When SbGaN₂ (P3m1) is calculated with MACE-MPA-0 (machine-learned potential), the unit cell volume is 69.04 Å³ and the number of formula units Z is 1.
We ran DFT (PBE) on Fe₄GeSi₃ (R3) and found that its unit-cell volume (hexagonal axes) is 275.6 Å³ and its number of atoms in the cell is 24.
We ran PBE+D3(BJ) on β-InSe and found that its unit cell volume (8 atoms) is 236.3 Å³.
We ran Stillinger-Weber (force field) on Zn₈S₇Se (P3m1) and found that its unit cell volume is 322.9 Å³, its number of formula units Z is 1 and its volume per atom is 20.18 Å³.